First-principles data

GFN1-xTB (tight binding) run on trigonal SnSi2Ge3 [P3m1, #156] finished: cell volume (6 atoms) = 148.3 Å³
r2SCAN meta-GGA run on orthorhombic Sr2Mg3S5 [Pmn21, #31] finished: cell volume V = 989.2 Å³, number of formula units Z = 4
r²SCAN+U run on triclinic BaCoInO4 [P1, #1] finished: volume of the conventional unit cell = 281.2 Å³, number of formula units Z = 3
r2SCAN meta-GGA run on Ag2GaAl6 [Immm] finished: unit cell volume = 298.1 Å³, number of formula units Z = 2
MACE-MPA-0+D3(BJ) (machine-learned potential) run on tetragonal Sr2GaTaN4 [P4mm, #99] finished: unit-cell volume = 120.2 Å³, number of formula units Z = 1
DFT-LDA run on tetragonal IrHg2 [P4/mmm, #123] finished: conventional cell volume (Z = 1) = 61.35 Å³
r2SCAN meta-GGA run on BiZrS2 [R-3m] finished: unit cell volume (hexagonal axes) = 293.5 Å³, number of formula units Z = 3
r²SCAN+rVV10 run on rhombohedral Na2LuO2 [R-3m, #166] finished: unit-cell volume (hexagonal axes, 15 atoms) = 251.0 Å³, volume per atom = 16.73 Å³
MACE-MPA-0+D3(BJ) (machine-learned potential) run on ScInN2 [P3m1] finished: unit cell volume = 59.31 Å³, number of atoms in the cell = 4
r2SCAN meta-GGA run on rhombohedral CdAl4As4S [R3m, #160] finished: unit-cell volume (hexagonal axes, 30 atoms) = 698.1 Å³
DFT-LDA run on trigonal Ga4PSb3 [P3m1, #156] finished: volume of the unit cell = 205.6 Å³, number of atoms in the cell = 8
r²SCAN+rVV10 run on Zr5TlB8Bi [P-6m2] finished: cell volume V (30 atoms) = 399.0 Å³
PET-MAD-S 1.6 (machine-learned potential) run on Ti4WMo3C4 [R3m] finished: unit-cell volume (hexagonal axes, 36 atoms) = 450.6 Å³, volume per atom = 12.52 Å³
r2SCAN meta-GGA run on NiAsSe [P213] finished: unit cell volume = 199.4 Å³, number of atoms in the cell = 12
r2SCAN meta-GGA run on Fe2CoGaC [C2/m] finished: unit cell volume (10 atoms) = 109.9 Å³
PET-OMat-S+D3(BJ) (machine-learned potential) run on cubic VFeSb finished: unit cell volume = 187.2 Å³, number of formula units Z = 4
DFT (PBE) run on hexagonal Si3C2Ge [P63mc, #186] finished: unit-cell volume = 161.8 Å³, number of formula units Z = 2
r2SCAN meta-GGA run on wurtzite ZnSe finished: volume of the unit cell (4 atoms) = 90.97 Å³
DFT-LDA run on tetragonal Sr2PtZn [P4/mmm, #123] finished: conventional cell volume = 98.51 Å³, number of atoms in the cell = 4
AM05 run on CdZnTe2 [P-4m2] finished: unit cell volume = 128.6 Å³, number of atoms in the cell = 4
DFT (PBE) run on zircon-type HfSiO4 finished: cell volume = 265.7 Å³, number of formula units Z = 4, volume per atom = 11.07 Å³
MACE-MPA-0 (machine-learned potential) run on Ni5As [Cmmm] finished: unit cell volume = 135.5 Å³, number of atoms in the cell = 12, volume per atom = 11.29 Å³
r2SCAN meta-GGA run on orthorhombic Nb3Mo2Ru [Cmmm, #65] finished: unit cell volume (Z = 4) = 392.9 Å³
r²SCAN+rVV10 run on rhombohedral Lu2PbCl2 [R-3m, #166] finished: unit cell volume (hexagonal axes, 15 atoms) = 406.9 Å³, volume per atom = 27.12 Å³